First-principles data

According to r²SCAN+rVV10, a (10-11)-oriented surface of ScCr6Ge6 (space group P6/mmm) (11.5 Å film) (remark: doubtful: the cells may be in different spin or electronic states, so their differences needn't come from the stated change) has a surface energy of 2.12 J/m2.

According to r²SCAN, a (101)-oriented surface of Nb5Ge3B (space group Pnma) has a surface energy of 1.81 J/m2.

According to PET-OMAD-S (machine-learned potential), a (101)-oriented surface of YB2C2 (space group I4/mcm) (8.5 Å film) has a surface energy of 1.84 J/m2.

At the r²SCAN level, a (10-17)-oriented surface of ilmenite-type CaSnO3 shows a surface energy of 1.10 J/m2.

According to HSE06, a (001)-oriented surface of Sc5CN4 (space group I4/m) (9.0 Å film) (remark: doubtful: it includes the strain energy of another functional's geometry) has a surface energy of 1.38 J/m2.

According to r²SCAN, the (100) surface of ZrReSi (space group P4122) has a surface energy of 1.86 J/m2.

According to r²SCAN, the (010) surface of Ni3Sn (space group Pmmn) (ending in half a plane of NiSn over 2 Ni) has a surface energy of 1.93 J/m2.

At the PBEsol level, a (110)-oriented surface of RhAuCu2 (space group P4/mmm) (5.8 Å film) shows a surface energy of 1.83 J/m2.

According to r²SCAN, a (10-10)-oriented surface of AuAlS2 (space group P6_3/mmc) (outermost layer AuS2, subsurface 2 Al) has a surface energy of 0.41 J/m2.

At the r²SCAN level, the (100) surface of TaW (space group Fd-3m) (ending in half a plane of TaW over TaW) shows a surface energy of 3.70 J/m2.

At the optPBE-vdW level, a (100)-oriented surface of SrCu2As2 (space group P4/nmm) (4.2 Å film) (remark: doubtful: it includes the strain energy of another functional's geometry) shows a surface energy of 0.75 J/m2.

According to r²SCAN+rVV10, a (100)-oriented surface of Te17Se12 (space group P1) has a surface energy of 0.22 J/m2.